r²SCAN gives copper gold aluminum oxide (CuAuAl₂O₄) in No. 187 a slope of Eg versus pressure of 6.3 meV/GPa, a computed dE_g/d ln V of -1.18 eV, a computed V(∂Eg^dir/∂V) of 3.63 eV and a K of 187 GPa. r²SCAN gives zinc tantalum oxide (ZnTaO₃) in No. 2 a slope of Eg versus pressure of -22.9 meV/GPa, a computed dE_g/d ln V of 3.62 eV, a computed V(∂Eg^dir/∂V) of -1.49 eV and a K of 158 GPa. r²SCAN predicts that strontium lanthanum vanadium oxide (SrLa₃VO₈) in No. 63 has a slope of Eg versus pressure of -41.4 meV/GPa, a computed dE_g/d ln V of 3.96 eV, a computed V(∂Eg^dir/∂V) of 3.86 eV and a K of 95.7 GPa. r2SCAN+rVV10 predicts that cesium iron selenide (CsFe₂Se₃) in No. 63 has a slope of Eg versus pressure of -44.4 meV/GPa, a computed dE_g/d ln V of 0.84 eV, a computed V(∂Eg^dir/∂V) of 0.85 eV, a relative change in magnetic moment per unit volumetric strain, (dM/M)/(dV/V) of 0.18 and a K of 18.9 GPa. r²SCAN predicts that Re₃CsO₆F₁₀ in No. 2 has a slope of Eg versus pressure of -72.2 meV/GPa, a computed dE_g/d ln V of 0.71 eV, a computed V(∂Eg^dir/∂V) of 0.62 eV and a K of 9.8 GPa. r2SCAN+rVV10 gives KHC₄O₄F₂ in No. 57 a slope of Eg versus pressure of -79.0 meV/GPa, a computed dE_g/d ln V of 1.94 eV, a computed V(∂Eg^dir/∂V) of 1.81 eV and a K of 24.5 GPa. r2SCAN+rVV10 predicts that C₁₅H₂₃NO in No. 5 has a slope of Eg versus pressure of -97.6 meV/GPa, a computed dE_g/d ln V of 1.00 eV, a computed V(∂Eg^dir/∂V) of 0.90 eV and a K of 10.2 GPa. r2SCAN+rVV10 predicts that RbAgAu2S2 in C2/m has a slope of Eg versus pressure of -98.7 meV/GPa, a computed dE_g/d ln V of 1.80 eV, a computed V(∂Eg^dir/∂V) of 2.86 eV and a K of 18.2 GPa. r²SCAN gives Ba3Lu2Zn5O11 in F-43m a slope of Eg versus pressure of 15.0 meV/GPa, a computed dE_g/d ln V of -1.63 eV, a computed V(∂Eg^dir/∂V) of -1.63 eV and a K of 109 GPa. r²SCAN predicts that Ti₂FeNiBi₂ intermetallic in No. 122 has a slope of Eg versus pressure of 27.5 meV/GPa, a computed dE_g/d ln V of -2.62 eV, a computed V(∂Eg^dir/∂V) of -4.40 eV, a relative change in magnetic moment per unit volumetric strain, (dM/M)/(dV/V) of 6.88 and a K of 95.0 GPa. r²SCAN gives silver copper oxide (Ag₂Cu₂O₃) in No. 141 a slope of Eg versus pressure of 5.7 meV/GPa, a computed dE_g/d ln V of -0.67 eV, a computed V(∂Eg^dir/∂V) of -0.62 eV, a relative change in magnetic moment per unit volumetric strain, (dM/M)/(dV/V) of 0.13 and a K of 119 GPa. r2SCAN+rVV10 gives strontium gallium selenide (SrGa₂Se₄) in No. 66 a slope of Eg versus pressure of -24.3 meV/GPa, a computed dE_g/d ln V of 0.85 eV, a computed V(∂Eg^dir/∂V) of 0.39 eV and a K of 35.1 GPa. r2SCAN+rVV10 gives copper beryllium tin telluride (Cu₂BeSnTe₄) in No. 82 a slope of Eg versus pressure of 24.2 meV/GPa, a computed dE_g/d ln V of -1.38 eV, a computed V(∂Eg^dir/∂V) of -2.09 eV and a K of 56.7 GPa. r2SCAN+rVV10 gives C₁₈H₂₀Cu₂I₂N₂O₄S₂ in No. 2 a slope of Eg versus pressure of -49.8 meV/GPa, a computed dE_g/d ln V of 0.78 eV, a computed V(∂Eg^dir/∂V) of 0.78 eV and a K of 15.6 GPa. r²SCAN gives yttrium carbide (Y₄C₃) in No. 220 a slope of Eg versus pressure of -44.1 meV/GPa, a computed dE_g/d ln V of 3.61 eV, a computed V(∂Eg^dir/∂V) of 3.61 eV and a K of 81.8 GPa. r²SCAN gives Sr₂P₄O₁₂·6H₂O in No. 2 a slope of Eg versus pressure of 81.8 meV/GPa, a computed dE_g/d ln V of -3.39 eV, a computed V(∂Eg^dir/∂V) of -2.44 eV and a K of 41.4 GPa.